Crystal & Space group & System & Method & Energy relative to the C2/m order with 65% unlike pairs [meV/atom] \\
\hline
WSeS (tungsten sulfoselenide) & C2/m & C2/m ordering, 55% unlike pairs & rev-vdW-DF2 & 1.597 \\